| formula | symmetry | system | theory | remark | result | observed |
|---|---|---|---|---|---|---|
| NaUF6 | Fm-3m | - | r2SCAN+rVV10 | - | density 3.85 g/cm³; energy above competing phases 22 meV/atom; cohesive energy 5.20 eV/atom | - |
| Ba5Rh2Au | I4/mcm, No. 140 | - | r2SCAN | - | resistivity times mean free path along worst axis 34.0 ×10⁻¹⁶ Ω m² | - |
| alpha-Gd | - | - | r2SCAN+D3 | - | isotropic shear modulus 26.3 GPa; isotropic Young's modulus 64.3 GPa; isotropic Poisson's ratio 0.224; elastic constant C11 78.2 GPa; elastic constant C12 27.0 GPa; elastic constant C13 14.9 GPa | shear modulus = 22.2 GPa (hcp), Young's modulus = 56.3 GPa, Poisson's ratio = 0.26 (298 K), C11 = 67.83 GPa (single crystal, 300 K), C12 = 25.6 GPa (hexagonal, single crystal, 298 K), C13 = 21.3 GPa (hcp, single crystal, 298 K) |
| ZrTiCo2Sb2 | Pm, No. 6 | - | r2SCAN | - | energy above hull 14 meV/atom; cohesive energy 4.85 eV/atom; density 7.83 g/cm³; formation energy with spin-orbit coupling -0.695 eV/atom | - |
| Cs3KAg2As2 | Pm, No. 6 | - | r2SCAN+rVV10 | - | energy above hull 14 meV/atom; cohesive energy 2.44 eV/atom; density 4.88 g/cm³ | - |
| TiGe2O6 | C2/c, No. 15 | (11-1) slab, outermost layer O, subsurface Ge, from the bulk band edges | r2SCAN | - | surface electron affinity 4.7 eV | - |
| Sr2BiGaO5 | Cmc21, No. 36 | - | r2SCAN | - | gap slope with pressure 3.1 meV/GPa; calculated gap slope with log volume -0.24 eV; calculated least direct gap slope with log volume 0.17 eV; hydrostatic bulk modulus 76.9 GPa | - |
| ZrFeRhAl | F-43m, No. 216 | - | r2SCAN | - | mean on site force constant (Zr) 233 N/m; mean on site force constant (Fe) 142 N/m; mean on site force constant (Rh) 187 N/m; mean on site force constant (Al) 129 N/m | - |
| GeSn2Zn3O6 | P4mm | - | HSE06 | doubtful: it includes the strain energy of another functional's geometry | formation energy -1.1 eV per atom | - |
| KAgZrSeS2 | P21/m, No. 11 | at 300 K | r2SCAN | - | frequency below which heat is carried (50%) 31 cm-1; frequency below which heat is carried (90%) 141 cm-1 | - |
| Sr2CeRhO6 | P21/c, No. 14 | - | r2SCAN | - | volume 14 Å³ per atom | - |
| K (110)–B-ended aluminium diboride-type ZrB2 (0001) interface | - | - | r2SCAN+rVV10 | - | work of separation 1.94 J/m²; work of adhesion (at most twice the metal's surface energy) 0.26 J/m²; contact angle 0 degrees; spacing 2.39 Å | - |
| SnC2O4 | C2/c, No. 15 | - | r2SCAN+rVV10 | - | energy above hull 170 meV/atom; cohesive energy 5.59 eV/atom; density 3.68 g/cm³; formation energy with spin-orbit coupling -1.256 eV/atom | - |
| LiCuZn6 | Pmm2, No. 25 | - | r2SCAN | - | field gradient Vzz (Li) -0.03 ×10²¹ V/m²; field gradient Vzz (Cu) 0.70 ×10²¹ V/m²; field gradient's asymmetry (Cu) 0.45; quadrupole coupling size (Cu) 3.72 MHz; highest NQR line (Cu) 1.92 MHz | - |
| Nb2Al3 | Fdd2, No. 43 | - | r2SCAN | - | field gradient Vzz (Nb) -3.63 ×10²¹ V/m²; field gradient's asymmetry (Nb) 0.46; quadrupole coupling size (Nb) 28.1 MHz; highest NQR line (Nb) 4.60 MHz | - |
| Pu2ZnSi3 | Fmmm, No. 69 | - | r2SCAN | - | formation energy -0.6 eV per atom | - |
| ScIrCuSi2 | I-4m2, No. 119 | - | r2SCAN | - | states at Fermi level with spin-orbit coupling 0.57 per eV per atom; cohesive energy with spin-orbit coupling 5.44 eV/atom | - |
| BiSb3Te6 | R3m, No. 160 | neutral missing antimony atom, site 3a at 0 0 0.5, Sb-rich | r2SCAN+rVV10 | - | unrelaxed formation energy 1.36 eV | - |
| AgInP2Se6 | P-31c, No. 163 | fluorine-for-selenium substitution | HSE06 | - | transition level above valence band (+1/-1) 0.96 eV; transition level below conduction band (+1/-1) 0.49 eV | - |
| Mg2HgS3 | Fdd2, No. 43 | sulfur antisite on the mercury site, in the growth that favours it most | r2SCAN with HSE06 band edges | further charges may be stable | formation energy with Fermi level at valence band top (charge +2) 0.52 eV; formation energy with Fermi level at valence band top (charge +1) 0.90 eV; formation energy with Fermi level at valence band top (charge 0) 1.93 eV; formation energy with Fermi level at valence band top (charge -1) 3.95 eV; formation energy with Fermi level at valence band top (charge -2) 5.88 eV | - |
| U3Np2PuN6 | C2/m, No. 12 | - | r2SCAN | - | formation energy -1.6 eV per atom | - |
| CsCaCrF6 | Imma, No. 74 | - | r2SCAN+U | - | mean Bader basin volume (Cs) 39.4 Å³; mean Bader basin volume (Ca) 11.8 Å³; mean Bader basin volume (Cr) 7.4 Å³; mean Bader basin volume (F) 16.1 Å³ | - |
| Ca6Se3S2 | C2/m | - | r2SCAN+D4 | - | volume 27 Å³ per atom | - |
| Sb2TeSe2 | R-3m | holes | HSE06+SOC | - | highest power factor over relaxation time (300 K) 25 ×10¹⁰ W/(m K² s); highest power factor over relaxation time (600 K) 50 ×10¹⁰ W/(m K² s); highest power factor over relaxation time (900 K) 74 ×10¹⁰ W/(m K² s) | - |